First-principles data

Crystal & Space group & Theory & Remark & Result \\
\hline
Zr4Sc & #74 & r2SCAN & - & stiffness coefficient c11 147 GPa; stiffness coefficient c12 40.3 GPa; stiffness coefficient c13 69.3 GPa; stiffness coefficient c22 180 GPa; stiffness coefficient c23 32.0 GPa; stiffness coefficient c33 159 GPa \\
crystalline Au on amorphous Al2O3 & - & r2SCAN & a learned potential made the glass; this method failed its lab check & gate electrode EWF 5.312 eV \\
CuPtZrHf & #38 & r2SCAN & - & R at λ = 450 nm 43 %; R at λ = 550 nm 53 %; R at λ = 633 nm 57 %; R at λ = 650 nm 58 % \\
Sn2IrLa4 & #12 & r2SCAN & - & mean net atomic charge of La from Bader analysis 1.28 e; mean net atomic charge of Ir from Bader analysis -2.13 e; mean net atomic charge of Sn from Bader analysis -1.49 e \\